First-principles data

film of cubic NaCl(100) on monoclinic Te₂O₅(100); r2SCAN+rVV10 with HSE06 band edges; Ev(NaCl) - Ev(Te₂O₅) 1.14 eV; Ec(NaCl) - Ec(Te₂O₅) 4.49 eV
film of cubic Si(110) on tetragonal AlGaAs₂(100) [zincblende (110)], fit 2; r2SCAN+rVV10 with dielectric-dependent hybrid r2SCAN band edges (remark: not checked against measurements); Ev(Si) - Ev(AlGaAs₂) 0.20 eV; Ec(Si) - Ec(AlGaAs₂) -0.54 eV